{"formula": "ordered Sr0.25Ca0.75Se", "sg": "Cmmm", "xc": "r2SCAN+rVV10 and r2SCAN", "Fröhlich coupling constant α for holes": 1.79, "hole polaron binding energy [meV]": 56, "polaron effective mass mp* (holes) [m_e]": 0.99, "⟨ħω_LO⟩ [meV]": 31}